## GeSiV$_2$ (Pmmm, #47)
LDA results
unit cell volume: 52.04 Å³
number of formula units Z: 1

## FeMn$_2$Rh$_3$Zr$_6$ (Cmmm, #65)
MACE-MPA-0 (machine-learned potential) results
unit cell volume (Z = 2): 406.6 Å³
volume per atom: 16.94 Å³

## Co$_3$Ni$_3$Ru (I4mm, #107)
SevenNet-0 (machine-learned potential) results
volume of the unit cell: 158.5 Å³
number of formula units Z: 2

## HfO$_8$TiZr$_2$ (C222, #21)
HSE06 results
unit cell volume (24 atoms): 321.4 Å³

## bismuth sulfide (Bi$_2$S$_3$) (R$\bar{3}$m, #166)
PBE+D3 results
volume of the conventional unit cell (hexagonal axes): 390.9 Å³
number of atoms in the cell: 15
volume per atom: 26.06 Å³

## CoCu$_5$Sn$_2$ (Pmm2, #25)
BLYP results
conventional cell volume: 122.6 Å³
number of atoms in the cell: 8

## Au$_2$BrI (P$\bar{4}$2$_1$m, #113)
HSE06+D3(BJ) results
remark: doubtful: it relaxed to a cell whose proportions differ from the given one's by over 8%
conventional cell volume: 231.3 Å³
number of atoms in the cell: 8
volume per atom: 28.92 Å³

## Mn$_2$O$_5$Tl$_2$ (Cmc2$_1$, #36)
PBE+U results
unit cell volume (36 atoms): 477.7 Å³

## AsNb$_2$P (Pc, #7)
PBE results
unit-cell volume: 134.6 Å³
number of formula units Z: 2

## molybdenum diphosphide (MoP$_2$) (Cmc2$_1$, #36)
MACE-MPA-0 (machine-learned potential) results
unit cell volume: 172.2 Å³
number of formula units Z: 4

## Ga2AlB2As5 (Cm)
PBEsol results
cell volume: 373.3 Å³
number of formula units Z: 2

## Ca$_2$NbO$_6$Rh (P2$_1$/c, #14)
r2SCANh results
conventional cell volume (20 atoms): 232.4 Å³
volume per atom: 11.62 Å³

## AlAs$_2$Ga$_3$P$_2$ (P$\bar{4}$m2, #115)
SevenNet-l3i5 (machine-learned potential) results
conventional cell volume: 177.2 Å³
number of formula units Z: 1

## HfSc$_9$Zr$_2$ (Immm, #71)
BEEF-vdW results
volume of the unit cell: 567.3 Å³
number of formula units Z: 2

## AuCu$_2$ (I4/mmm, #139)
PBE results
conventional cell volume (6 atoms): 83.84 Å³
volume per atom: 13.97 Å³

## cesium hexafluorosilicate (Cs$_2$SiF$_6$) (Fm$\bar{3}$m, #225)
PBEsol results
cell volume V (36 atoms): 687.6 Å³